Calculated properties

Li2Sr2AsP (space group Pmc21)
functional: GGA-PBEsol
unit cell volume (12 atoms): 261.7 Å³

Mn3Sb (space group P63/mmc)
functional: r²SCAN
unit cell volume: 132.2 Å³
number of atoms in the cell: 8